Calculated properties

When GaAgGeO₄ (space group R3c) is calculated with DFT-r2SCAN, the total magnetic moment per formula unit is 0.00 μB.